DFT results

Co$_{2}$Zn$_{2}$GaAl$_{3}$ [C2/m] was studied in GGA-PBE, where its conventional cell volume equals 491.2 Å³ and its number of atoms in the cell equals 32.
Ge3Si [P-4m2] was studied in GFN1-xTB (tight binding), where its conventional cell volume (4 atoms) equals 94.89 Å³.
AgPtAuO$_{2}$ [P2/m] was studied in r²SCAN, where its conventional cell volume equals 1016 Å³ and its number of atoms in the cell equals 75.
Within revPBE, TaCl$_{4}$ [C2/m] is found to have a conventional cell volume (Z = 4) of 829.0 Å³.
Within GGA-PBEsol, Be2TaVC2 [P-6m2] is found to have a conventional cell volume of 51.00 Å³ and a number of atoms in the cell of 6.
Sc$_{2}$AlSi$_{2}$ [P4/mbm] was studied in GGA-PBEsol, where its conventional cell volume equals 169.8 Å³, its number of formula units Z equals 2 and its volume per atom equals 16.98 Å³.
Within r²SCAN, CsRb2BiF6 [R3] is found to have a conventional cell volume (hexagonal axes) of 686.2 Å³, a number of atoms in the cell of 30 and a volume per atom of 22.87 Å³.
Within r²SCAN+rVV10, stolzite (PbWO$_{4}$) is found to have a conventional cell volume (24 atoms) of 354.7 Å³ and a volume per atom of 14.78 Å³.